{"compound": "triclinic C4H8AgBF4S2", "space_group": "No. 2", "method": "r2SCAN+rVV10", "energy above hull [meV/atom]": 27, "cohesive energy [eV/atom]": 4.32, "density [g/cm³]": 2.43}
{"compound": "Na4TlRh3O8", "space_group": "R-3m", "method": "r²SCAN", "energy above hull [meV/atom]": 25, "cohesive energy [eV/atom]": 4.13, "density [g/cm³]": 6.66, "formation energy with spin-orbit coupling [eV/atom]": -1.288}
{"compound": "tetragonal Al2Sn(BO3)2F2", "space_group": "No. 141", "method": "r²SCAN", "energy above hull [meV/atom]": 0.0, "cohesive energy [eV/atom]": 6.09, "density [g/cm³]": 3.01, "formation energy with spin-orbit coupling [eV/atom]": -2.887}
{"compound": "C16H14O7", "space_group": "P-1", "method": "r2SCAN+rVV10", "energy above hull [meV/atom]": 260, "cohesive energy [eV/atom]": 5.10, "density [g/cm³]": 1.49}
{"compound": "monoclinic AgVP2O7", "space_group": "No. 14", "method": "r2SCAN+U", "energy above hull [meV/atom]": 0.0, "density [g/cm³]": 4.19}
{"compound": "AlAsO4", "space_group": "I41md", "method": "r²SCAN", "energy above hull [meV/atom]": 22, "cohesive energy [eV/atom]": 5.12, "density [g/cm³]": 5.12, "measured": "AlAsO4 (trigonal, P3121): density 3.36 g/cm³ (293 K, X-ray density)"}
{"compound": "RbKTe2", "space_group": "P-62m", "method": "r2SCAN+rVV10", "energy above hull [meV/atom]": 28, "cohesive energy [eV/atom]": 2.69, "density [g/cm³]": 3.55, "formation energy with spin-orbit coupling [eV/atom]": -0.991}
{"compound": "triclinic C9H8INO2S", "space_group": "No. 2", "method": "r2SCAN+rVV10", "energy above hull [meV/atom]": 296, "cohesive energy [eV/atom]": 4.82, "density [g/cm³]": 2.06, "formation energy with spin-orbit coupling [eV/atom]": -0.130}